MnCoAl5 [#123] / r2SCAN / shear modulus: 71.7 GPa / Young's modulus: 176 GPa / Poisson ratio: 0.23 / density: 4.01 g/cm³ / hydrostatic bulk modulus: 109 GPa / universal anisotropy index: 0.16